r2SCAN predicts that magnesium imide (#175) has a rms displacement along one axis at 0 K (Mg) of 0.056 Å, a rms displacement along one axis at 0 K (N) of 0.060 Å and a rms displacement along one axis at 0 K (H) of 0.159 Å.
r2SCAN gives Cr₄FeAgSe₈ (#216) a rms displacement along one axis at 0 K (Ag) of 0.044 Å, a rms displacement along one axis at 0 K (Fe) of 0.044 Å, a rms displacement along one axis at 0 K (Cr) of 0.043 Å and a rms displacement along one axis at 0 K (Se) of 0.041 Å.
r2SCAN gives VCa₅N₅ (#57) a rms displacement along one axis at 0 K (Ca) of 0.047 Å, a rms displacement along one axis at 0 K (V) of 0.036 Å and a rms displacement along one axis at 0 K (N) of 0.060 Å.
r2SCAN predicts that B2 RuSc has a rms displacement along one axis at 0 K (Sc) of 0.044 Å and a rms displacement along one axis at 0 K (Ru) of 0.036 Å.
r2SCAN gives La3YO6 (Ia-3) a rms displacement along one axis at 0 K (La) of 0.032 Å, a rms displacement along one axis at 0 K (Y) of 0.036 Å and a rms displacement along one axis at 0 K (O) of 0.059 Å.
r2SCAN predicts that ScK₅O₄ (#59) has a rms displacement along one axis at 0 K (K) of 0.062 Å, a rms displacement along one axis at 0 K (Sc) of 0.046 Å and a rms displacement along one axis at 0 K (O) of 0.068 Å.
r2SCAN gives Pd₃As₂O₈ (#2) a rms displacement along one axis at 0 K (Pd) of 0.036 Å, a rms displacement along one axis at 0 K (As) of 0.036 Å and a rms displacement along one axis at 0 K (O) of 0.060 Å.
r2SCAN predicts that Ti₃Si₂ (#127) has a rms displacement along one axis at 0 K (Ti) of 0.040 Å and a rms displacement along one axis at 0 K (Si) of 0.045 Å.